{"compound": "ZrY4N5", "space_group": "I4/m", "method": "r2SCAN", "resistivity times mean free path along worst axis [×10⁻¹⁶ Ω m²]": 26.1}
{"compound": "Pt4GaSn", "space_group": "P4/mmm", "method": "r2SCAN", "resistivity times mean free path along worst axis [×10⁻¹⁶ Ω m²]": 9.86}
{"compound": "Pt4FeMo", "space_group": "C2/m", "method": "r2SCAN", "resistivity times mean free path along worst axis [×10⁻¹⁶ Ω m²]": 39.0}
{"compound": "Sc4GeTe4", "space_group": "C2/m", "method": "r²SCAN+rVV10", "resistivity times mean free path along worst axis [×10⁻¹⁶ Ω m²]": 161}
{"compound": "MnMo4", "space_group": "I4/m", "method": "r2SCAN", "resistivity times mean free path along worst axis [×10⁻¹⁶ Ω m²]": 15.8}
{"compound": "Pd3La2Ge3", "space_group": "Pmmn", "method": "r2SCAN", "resistivity times mean free path along worst axis [×10⁻¹⁶ Ω m²]": 30.8}
{"compound": "PdTe2Se", "space_group": "P-1", "method": "r²SCAN+rVV10", "resistivity times mean free path along worst axis [×10⁻¹⁶ Ω m²]": 73.9}
{"compound": "AuYSi", "space_group": "P63/mmc", "method": "r2SCAN", "resistivity times mean free path along worst axis [×10⁻¹⁶ Ω m²]": 21.6}